SnBeSe2 (P63mc) was studied in rVV10, where its lowest zone-center optical phonon frequency (negative if imaginary) equals 20.35 cm-1. Within DFT-r2SCAN, Mg12In6Al (R-3) is found to have a ΔE_f of -0.02 eV per atom. Valence-band holes in LaWBO₆ (P2₁, no. 4) was studied in HSE06 + spin-orbit coupling, where its 600 K Seebeck coefficient when doped to 1e+18 carriers per cubic centimeter equals 818 μV K⁻¹, its 600 K Seebeck coefficient when doped to 1e+19 carriers per cubic centimeter equals 620 μV K⁻¹, its 600 K Seebeck coefficient when doped to 1e+20 carriers per cubic centimeter equals 422 μV K⁻¹ and its 600 K Seebeck coefficient when doped to 1e+21 carriers per cubic centimeter equals 229 μV K⁻¹. MoSi2N4 on BiI3 was studied in r2SCAN+rVV10 with HSE06 band edges, where its barrier height for electrons going from BiI₃ to MoSi₂N₄ equals 1.068 eV.